First-principles data

crystal, space group, method, remark, result
orthorhombic FeAuGa2, Pmma, DFT-PBEsol, another spin order may be lower, net moment per formula unit 1.01 μB
Ca4N2S, Cmcm, r2SCAN+rVV10, -, magnetic moment per formula unit 0.00 μB
tetragonal LaNi2Sb2, I4/mmm, DFT-r2SCAN, -, total magnetic moment per formula unit 0.00 μB
Bi2HfWO8, C2, DFT-r2SCAN, -, total spin moment 0.00 μB per formula unit
orthorhombic RbFe2F6, Imma, r2SCAN+U, -, net moment 0.00 μB/formula unit
FeCoB2, Amm2, r2SCAN+rVV10, other calculations of this phase find no net moment, total spin moment 1.11 μB/formula unit
trirutile zinc tantalate, -, DFT-HSE06, -, total spin moment per formula unit 0.00 μB
orthorhombic ZrNiSi2, Cmcm, DFT-r2SCAN, -, total magnetic moment per formula unit 0.00 μB
Pd5Te, P-62m, DFT-r2SCAN, -, total magnetic moment 0.00 μB per formula unit
orthorhombic Ra3Au, Immm, DFT-r2SCAN, -, total magnetic moment 0.00 μB per formula unit
VWN2, P3m1, DFT-PBEsol, another spin order may be lower, net magnetic moment 0.53 μB/formula unit
Ra2GaNbO6, Fm-3m, r2SCANh, -, total spin moment 0.00 μB/formula unit
triclinic Li2AgUCl8, P-1, r2SCAN+U, -, total spin moment per formula unit 1.00 μB
orthorhombic Mn2PN3, Cmc21, r2SCAN+rVV10, -, magnetic moment 0.00 μB per formula unit
C16 Zr2Fe, -, DFT-r2SCAN, -, total magnetic moment 1.55 μB per formula unit
cubic HfCrFeAl, F-43m, DFT-PBEsol, -, magnetic moment per formula unit 3.0 μB